Calculated properties

crystal  space group  theory  result
cubic Al$_2$Mn  Fm$\bar{3}$m  GGA-PBEsol  unit cell volume (12 atoms) 200.5 Å³
BaZn2S3  P-4m2  r2SCAN meta-GGA  unit cell volume 268.2 Å³; number of formula units Z 2
monoclinic NbTeCl  C2/m  r2SCAN+D4  cell volume (12 atoms) 299.5 Å³; volume per atom 24.96 Å³
orthorhombic HfZrTa$_2$O$_8$  Pmmm  MACE-MPA-0 (machine-learned potential)  unit-cell volume 150.2 Å³; number of formula units Z 1